DFT results

According to r2SCAN meta-GGA, La2Ni3Si2 (C2/m) has a Bader volume averaged over La sites of 22.7 Å3, a Bader volume averaged over Ni sites of 15.5 Å3 and a Bader volume averaged over Si sites of 16.5 Å3.

According to r2SCAN+U, SrFe2(SO3)4 (P2/m) has a Bader volume averaged over Sr sites of 17.7 Å3, a Bader volume averaged over Fe sites of 7.6 Å3, a Bader volume averaged over S sites of 12.2 Å3 and a Bader volume averaged over O sites of 14.8 Å3.

At the r2SCAN meta-GGA level, intermetallic SrPd6Ga4 (P-6m2) shows a Bader volume averaged over Sr sites of 17.6 Å3, a Bader volume averaged over Pd sites of 18.6 Å3 and a Bader volume averaged over Ga sites of 13.6 Å3.

At the r2SCAN meta-GGA level, zirconium molybdenum indium carbide (Zr2Mo4In3C3) (C2/c) shows a Bader volume averaged over Zr sites of 13.7 Å3, a Bader volume averaged over Mo sites of 15.2 Å3, a Bader volume averaged over In sites of 22.5 Å3 and a Bader volume averaged over C sites of 10.8 Å3.

At the r2SCAN meta-GGA level, intermetallic Li2CaMg10 (Fmmm) shows a Bader volume averaged over Li sites of 4.1 Å3, a Bader volume averaged over Ca sites of 17.9 Å3 and a Bader volume averaged over Mg sites of 24.0 Å3.

At the r2SCAN meta-GGA level, intermetallic LaTaIr2Al (I-4m2) shows a Bader volume averaged over La sites of 20.8 Å3, a Bader volume averaged over Ta sites of 15.4 Å3, a Bader volume averaged over Ir sites of 28.4 Å3 and a Bader volume averaged over Al sites of 6.8 Å3.

According to r2SCAN meta-GGA, lanthanum tin carbide (La7Sn3C2) (Cmmm) has a Bader volume averaged over La sites of 25.0 Å3, a Bader volume averaged over Sn sites of 46.1 Å3 and a Bader volume averaged over C sites of 17.4 Å3.

At the r2SCAN+rVV10 level, cesium titanium chloride (Cs3TiCl7) (P4/mbm) shows a Bader volume averaged over Cs sites of 38.2 Å3, a Bader volume averaged over Ti sites of 8.1 Å3 and a Bader volume averaged over Cl sites of 32.3 Å3.

According to r2SCAN meta-GGA, gallium rhodium sulfide (GaRhS3) (Pnma) has a Bader volume averaged over Ga sites of 12.9 Å3, a Bader volume averaged over Rh sites of 14.3 Å3 and a Bader volume averaged over S sites of 25.0 Å3.

At the r2SCAN meta-GGA level, Y2C2Te (C2/c) shows a Bader volume averaged over Y sites of 15.3 Å3, a Bader volume averaged over C sites of 15.2 Å3 and a Bader volume averaged over Te sites of 40.0 Å3.

According to r2SCAN meta-GGA, Co4Al5Si (C2/m) has a Bader volume averaged over Co sites of 20.6 Å3, a Bader volume averaged over Al sites of 6.7 Å3 and a Bader volume averaged over Si sites of 14.0 Å3.

According to r2SCAN+rVV10, barium lanthanum telluride (Ba3La4Te8) (C2/m) has a Bader volume averaged over Ba sites of 27.9 Å3, a Bader volume averaged over La sites of 25.5 Å3 and a Bader volume averaged over Te sites of 50.7 Å3.

At the r2SCAN+rVV10 level, Fr4ICl3 (Cmmm) shows a Bader volume averaged over Fr sites of 45.9 Å3, a Bader volume averaged over I sites of 59.4 Å3 and a Bader volume averaged over Cl sites of 41.0 Å3.

According to r2SCAN meta-GGA, KGaSi3O8 feldspar (P-1) has a Bader volume averaged over K sites of 20.5 Å3, a Bader volume averaged over Ga sites of 8.8 Å3, a Bader volume averaged over Si sites of 2.8 Å3 and a Bader volume averaged over O sites of 18.4 Å3.

At the r2SCAN+rVV10 level, C6H6N2O4 (Pc) shows a Bader volume averaged over C sites of 7.0 Å3, a Bader volume averaged over H sites of 4.1 Å3, a Bader volume averaged over O sites of 16.9 Å3 and a Bader volume averaged over N sites of 12.2 Å3.

At the r2SCAN meta-GGA level, intermetallic NiCuZnAl (F-43m) shows a Bader volume averaged over Ni sites of 15.4 Å3, a Bader volume averaged over Cu sites of 14.3 Å3, a Bader volume averaged over Zn sites of 11.8 Å3 and a Bader volume averaged over Al sites of 6.9 Å3.